Simulation summary

r²SCAN+rVV10 gives orthorhombic lead lanthanum copper sulfide (PbLaCuS₃) (Cmcm) a net magnetisation per formula unit of 0.00 Bohr magnetons.
PBE predicts that rhombohedral intermetallic Y₂Fe₃Os (R-3m) has a net magnetisation per formula unit of 5.42 Bohr magnetons.
HISS gives tetragonal intermetallic Y₃Fe₂Hg (P4/mmm) (remark: not the ground state) a net magnetisation per formula unit of 5.71 Bohr magnetons.
r²SCAN+D4 gives monoclinic Ge1 Sb1 Se1 (C2/m) a net magnetisation per formula unit of 0.00 Bohr magnetons.
r²SCAN+rVV10 gives orthorhombic S2 Te1 Tm2 (Immm) (remark: 4f moments left out) a net magnetisation per formula unit of 0.00 Bohr magnetons.
PBE gives InAs (R3m) a net magnetisation per formula unit of 0.00 Bohr magnetons.
r²SCAN predicts that orthorhombic cesium thulium zinc selenide (CsTmZnSe₃) (Cmcm) (remark: 4f moments left out) has a net magnetisation per formula unit of 0.00 Bohr magnetons.
PBEsol predicts that cubic manganese ruthenium antimonide (MnRu₂Sb) (Fm-3m) (remark: other calculations of this phase find no net moment) has a net magnetisation per formula unit of 4.02 Bohr magnetons.
BEEF-vdW predicts that tetragonal Ge1 Mn4 Nb2 Si1 (P4/mmm) (remark: another spin order may be lower) has a net magnetisation per formula unit of 1.44 Bohr magnetons.
r²SCAN gives Y3Ni19B10 (C2/m) a net magnetisation per formula unit of 0.00 Bohr magnetons.
PBEsol predicts that MnAs (Pnma) has a net magnetisation per formula unit of 1.59 Bohr magnetons.
r²SCAN+rVV10 predicts that orthorhombic Be1 P2 Si1 (Pna2₁) has a net magnetisation per formula unit of 0.00 Bohr magnetons.
AM05+U predicts that tetragonal lithium strontium chromium oxide (Li₂SrCrO₄) (I-42m) (remark: other calculations of this phase find no net moment) has a net magnetisation per formula unit of 2.0 Bohr magnetons.
r²SCAN+rVV10 predicts that monoclinic C₉H₄CoN₂O₄ (P2₁/c) has a net magnetisation per formula unit of 0.00 Bohr magnetons.
r²SCAN predicts that CsBaFe4P4 (P4/mmm) has a net magnetisation per formula unit of 0.00 Bohr magnetons.
SOGGA gives FeO2I (C2/m) a net magnetisation per formula unit of 0.00 Bohr magnetons.
PBEsol gives hexagonal intermetallic ScURe₄ (P6₃mc) (remark: another spin order may be lower) a net magnetisation per formula unit of 1.31 Bohr magnetons.
PBEsol gives orthorhombic intermetallic La₂Ni (Pnma) a net magnetisation per formula unit of 0.00 Bohr magnetons.
r²SCAN+rVV10 gives RuAu5 (Cmmm) (remark: another spin order may be lower) a net magnetisation per formula unit of 2.01 Bohr magnetons.
PBEsol predicts that hexagonal manganese germanide (Mn₃Ge) (P6₃/mmc) has a net magnetisation per formula unit of 4.41 Bohr magnetons.
r²SCAN gives trigonal intermetallic PtCo₄Ni₃ (P3m1) (remark: another spin order may be lower) a net magnetisation per formula unit of 9.87 Bohr magnetons.
r²SCAN+rVV10 predicts that monoclinic cesium lanthanum protactinium selenide (Cs₂La₂PaSe₆) (C2/m) has a net magnetisation per formula unit of 1.00 Bohr magnetons.
r²SCAN gives orthorhombic strontium iridium hydride (SrIrH₇) (P2₁2₁2₁) a net magnetisation per formula unit of 0.00 Bohr magnetons.
vdW-DF2 predicts that orthorhombic hafnium titanium vanadium oxide (HfTi₂VO₈) (Immm) (remark: another spin order may be lower) has a net magnetisation per formula unit of 1.00 Bohr magnetons.
LDA predicts that CrRh2 (C2/m) has a net magnetisation per formula unit of 0.00 Bohr magnetons.
r²SCAN predicts that Sr2RhCu (R3m) has a net magnetisation per formula unit of 0.00 Bohr magnetons.
r²SCAN predicts that tetragonal lithium strontium vanadate (LiSrVO₄) (I-4) has a net magnetisation per formula unit of 0.00 Bohr magnetons.
r²SCAN+rVV10 gives monoclinic tin sulfide (Sn₅S₆) (C2/m) a net magnetisation per formula unit of 0.00 Bohr magnetons.
r²SCAN+rVV10 gives SrMg4Te5 (P213) a net magnetisation per formula unit of 0.00 Bohr magnetons.
r²SCAN+rVV10 predicts that monoclinic yttrium tungsten oxide (Y₂W₂O₇) (Cm) (remark: the magnetic order is undecided) has a net magnetisation per formula unit of 0.00 Bohr magnetons.
MS0 gives Nb10FeCo (I4/mmm) (remark: another spin order may be lower) a net magnetisation per formula unit of 1.53 Bohr magnetons.
r²SCAN gives tetragonal Rh1 S4 Sb1 (I4₁md) a net magnetisation per formula unit of 0.00 Bohr magnetons.